Formula  Symmetry  Method  Remark  E_f [eV/atom]
HgGaSbSe  #160  HSE06 hybrid DFT  -  -0.3
Cs2AgCuBr6  I4/mmm  DFT-LDA  doubtful: it includes the strain energy of another functional's geometry  -1.2
Ca2IrO5  #62  r2SCAN+rVV10  -  -2.1
In5Al3P4Sb4  #160  PET-OMat-S+D3(BJ) (machine-learned potential)  -  -0.1
TaW3Ru2  Cmm2  SOGGA  -  0.1
CaLaIn4  Imm2  r2SCAN meta-GGA  -  -0.6
LaAcPd2P2  #164  r2SCAN meta-GGA  -  -1.4
HfMoCN  #174  optB88-vdW  doubtful: it includes the strain energy of another functional's geometry  -0.7
CaCeCu2Ge2  #164  r2SCAN meta-GGA  -  -0.6
Ta5W4Ru  #123  r2SCAN meta-GGA  -  -0.2
Zr3Al  #223  r2SCAN meta-GGA  -  -0.3
wolframite-type ScNbO4  #13  r2SCAN meta-GGA  -  -3.4